First-principles data

HSE12s predicts that RuNi₈ (#139) has a unit cell volume (Z = 2) of 220.0 Å³.